| Crystal | Space group | Case | Method | Remark | Result |
|---|---|---|---|---|---|
| Gd₂Cu₂O₂SeS | P4mm | - | r²SCAN | - | Cu-site Vzz 1.22 ×10²¹ V/m²; Cu-site field-gradient asymmetry parameter 0.65; size of the Cu NMR quadrupolar coupling CQ 6.48 MHz; frequency of the uppermost Cu NQR line 3.46 MHz; O-site Vzz 0.95 ×10²¹ V/m²; O-site field-gradient asymmetry parameter 0.24 |
| In₂SnTe₂S₃ | P1 | - | PET-OMAD-S (machine-learned potential) | - | G_Hill 6.58 GPa; Young's modulus (Voigt–Reuss–Hill average) 16.87 GPa; largest normal-mode wavenumber at the simulation cell's Brillouin-zone center 355.2 cm^-1; Poisson's ratio νH in the Hill approximation 0.282; aggregate compressional wave velocity VP 2.251 km/s; transverse sound velocity vt of the polycrystalline aggregate 1.241 km/s |
| La₂BiS | R-3m | - | r2SCAN+rVV10 | - | formation energy -1.82 eV atom⁻¹ |
| C₈H₂CdCl₂O₄ | P2₁/c | - | r2SCAN+rVV10 | - | formation energy -0.54 eV atom⁻¹ |
| ordered Hf₀.₅Ti₀.₅Si₂ | Amm2 | - | r²SCAN | - | average volume per atom 15.2 Å^3/atom |
| orthorhombic TiSi(110) covered by orthorhombic ZrSi₂(001) | - | - | r2SCAN+rVV10 | - | interface separation energy 2.26 J m⁻²; minimum distance across the interface d_min 2.34 Å; contact potential 0.32 eV |
| KCaCu₂H₆ | Fm-3m | - | r²SCAN | - | rigidity modulus 45 GPa; E 112 GPa |
| AlGa3N2AsSb | Pmm2 | - | WC | doubtful: it includes the strain energy of another functional's geometry | formation energy -0.09 eV atom⁻¹ |
| RbIn₅S₈ | C2/m | Rb monovacancy (V_Rb) | r2SCAN with HSE06 band edges | further charges may be stable | number of unpaired electrons in the 0 charge state 1; number of unpaired electrons in the -1 charge state 0.00 |
| HfVPd₁₄ | P4/mmm | - | r²SCAN | - | electron occupation of the 5d subshell per hafnium atom 2.7; hafnium 5d band centre (filled states only, Fermi level at zero) -3.34 eV; electron occupation of the 3d subshell per vanadium atom 3.6; vanadium 3d band centre (filled states only, Fermi level at zero) -1.95 eV; electron occupation of the 4d subshell per palladium atom 9.3; palladium 4d band centre (filled states only, Fermi level at zero) -2.72 eV |
| BiScCr₂O₆ | R3 | - | HSE06 | - | electronic dielectric constant 5.43; refractive index (RI) 2.33; optical anisotropy Δn 0.035; reflectivity below the band gap 0.160; electronic polarizability αe 16.0 Å³ per formula unit |
| AuAlS2 | Ibam | - | r2SCAN+rVV10 | - | K0 32 GPa |
| Rh₂WO₆ | P4₂/mnm | Cr incorporated on the W sublattice (Cr_W), 1/4 substitution | MS0 | doubtful: it includes the strain energy of another functional's geometry | substitutional energy 1.21 eV |
| TbFe₄B | P6/mmm | - | r²SCAN | - | rigidity modulus 88 GPa; E 222 GPa |
| α-quartz SiO₂ | - | S incorporated on the O sublattice paired with Ga incorporated on the Si sublattice (S_O–Ga_Si) | r²SCAN | Ga_Si–S_O(+3) has rearranged away from the named sites; Ga_Si–S_O(+3) may not be converged; S_O(+2) may not be converged; the host may rearrange around S_O(+2) | pair binding energy for Ga_Si¹⁺ + S_O²⁺ -> (Ga_Si-S_O)³⁺ (energy released on pairing) 3.68 eV |
| C₂H₇N₄NaO₂ | Pnma | - | r2SCAN+rVV10 | has imaginary modes; without LO-TO splitting | maximum zone-center phonon frequency (no LO-TO splitting) 3578 cm^-1 |
| SnV₂O₆ | C2/c | fixed SnNb₂O₆ cell | PBEsol | - | lowest zone-centre optic mode frequency (negative when imaginary) -108.9 cm^-1 |
| Na₃Sn | I4/mmm | - | r²SCAN | - | formation energy -0.19 eV atom⁻¹ |
| cubic SrMg(100)/cubic SrS(100) | - | - | r2SCAN+rVV10 with HSE06 band edges | this method failed a lab check: a barrier's change between two metals on one substrate | ΦBn 0.616 eV; ΦBp 2.80 eV |
| V3MoO6 | R32 | - | r2SCAN+rVV10 | - | rigidity modulus 84 GPa; E 224 GPa |
| Cu₃NbTe₃Se | R3m | - | r2SCAN+rVV10 shifted to the HSE06 gap | - | long-wavelength refractive index 3.04; electronic dielectric constant 9.25; n at 589 nm 3.71; birefringence in the long-wavelength limit 0.104; birefringence at 589 nm 0.163; direct absorption edge (α = 1 μm⁻¹) 2.23 eV |
| NaCu₂NbS₄ | Ama2 | holes | HSE06+SOC | - | Seebeck coefficient at 600 K and a carrier concentration of 1e+18 cm⁻³ 752 μV K⁻¹; Seebeck coefficient at 600 K and a carrier concentration of 1e+19 cm⁻³ 553 μV K⁻¹; Seebeck coefficient at 600 K and a carrier concentration of 1e+20 cm⁻³ 356 μV K⁻¹; Seebeck coefficient at 600 K and a carrier concentration of 1e+21 cm⁻³ 165 μV K⁻¹ |
| Cs₃CoCl₅(110) | I4/mcm | outermost layer Cs, subsurface 2 Cl, from the bulk band edges | r2SCAN+U+rVV10 | - | E_vac − E_CBM 2.46 eV |
| RaYF₅ | C2/c | - | HSE06 | - | computed bandgap 9.14 eV |